First-principles data

At the r2SCAN + spin-orbit coupling level, holes in CuH (P63mc) (remark: The undoped crystal's own electrons and holes change the coefficient by 10 μV/K or more up to 10¹⁸ per cm³ at 600 K and up to 10¹⁹ at 900 K, and the second set's often at heavier doping and lower temperature too. Those values hang on the gap, and on giving electrons and holes the same relaxation time. r2SCAN usually makes a gap too narrow. HSE06 gives these bands a gap of 1.46 eV) shows a Seebeck coefficient at 300 K (doping 1e+18 per cm³) of 538 μV/K, a Seebeck coefficient at 300 K (doping 1e+19 per cm³) of 343 μV/K, a Seebeck coefficient at 300 K (doping 1e+20 per cm³) of 172 μV/K and a Seebeck coefficient at 300 K (doping 1e+21 per cm³) of 62 μV/K.
According to HSE06 + spin-orbit coupling, conduction electrons in orthorhombic lead(II,IV) oxide (Pbam, orthorhombic) has a Seebeck coefficient at 300 K (doping 1e+18 per cm³) of -465 μV/K, a Seebeck coefficient at 300 K (doping 1e+19 per cm³) of -270 μV/K, a Seebeck coefficient at 300 K (doping 1e+20 per cm³) of -105 μV/K and a Seebeck coefficient at 300 K (doping 1e+21 per cm³) of -29 μV/K.
According to r2SCAN + spin-orbit coupling, p-type conduction in orthorhombic GaK₂NaP₂ (Ibam, orthorhombic) has a Seebeck coefficient at 300 K (doping 1e+18 per cm³) of 698 μV/K, a Seebeck coefficient at 300 K (doping 1e+19 per cm³) of 499 μV/K, a Seebeck coefficient at 300 K (doping 1e+20 per cm³) of 302 μV/K and a Seebeck coefficient at 300 K (doping 1e+21 per cm³) of 113 μV/K.
According to HSE06 + spin-orbit coupling, conduction electrons in tetragonal HgMgP₄Si₂ (I4̄, tetragonal) has a Seebeck coefficient at 300 K (doping 1e+18 per cm³) of -408 μV/K, a Seebeck coefficient at 300 K (doping 1e+19 per cm³) of -216 μV/K, a Seebeck coefficient at 300 K (doping 1e+20 per cm³) of -82 μV/K and a Seebeck coefficient at 300 K (doping 1e+21 per cm³) of -42 μV/K.
According to HSE06 + spin-orbit coupling, conduction electrons in trigonal ordered Ge₀.₇₅Si₀.₂₅O₂ (P3₂21, trigonal) has a Seebeck coefficient at 300 K (doping 1e+18 per cm³) of -393 μV/K, a Seebeck coefficient at 300 K (doping 1e+19 per cm³) of -204 μV/K and a Seebeck coefficient at 300 K (doping 1e+20 per cm³) of -63 μV/K.
At the r2SCAN + spin-orbit coupling level, conduction electrons in trigonal Cl₆InNa₃ (P3̄1c, trigonal) shows a Seebeck coefficient at 300 K (doping 1e+18 per cm³) of -463 μV/K, a Seebeck coefficient at 300 K (doping 1e+19 per cm³) of -269 μV/K and a Seebeck coefficient at 300 K (doping 1e+20 per cm³) of -101 μV/K.
According to HSE06 + spin-orbit coupling, p-type conduction in full-Heusler Pd₂SbY has a Seebeck coefficient at 300 K (doping 1e+18 per cm³) of -7 μV/K, a Seebeck coefficient at 300 K (doping 1e+19 per cm³) of -7 μV/K, a Seebeck coefficient at 300 K (doping 1e+20 per cm³) of -8 μV/K and a Seebeck coefficient at 300 K (doping 1e+21 per cm³) of -6 μV/K.
At the r2SCAN + spin-orbit coupling level, p-type conduction in tetragonal BBa₂N₃Sr (P4/mmm, tetragonal) (remark: The undoped crystal's own electrons and holes change the coefficient by 10 μV/K or more up to 10¹⁸ per cm³ at 900 K, and the second set's often at heavier doping and lower temperature too. Those values hang on the gap, and on giving electrons and holes the same relaxation time. r2SCAN usually makes a gap too narrow) shows a Seebeck coefficient at 300 K (doping 1e+18 per cm³) of 584 μV/K, a Seebeck coefficient at 300 K (doping 1e+19 per cm³) of 388 μV/K, a Seebeck coefficient at 300 K (doping 1e+20 per cm³) of 213 μV/K and a Seebeck coefficient at 300 K (doping 1e+21 per cm³) of 116 μV/K.